{"formula": "SrGe₂B₂O₈", "sg": "Pnma, No. 62", "case": "(101) face, terminated by 2 O, with Sr beneath, from the bulk band edges", "xc": "r²SCAN", "E_vac − E_CBM [eV]": 2.40}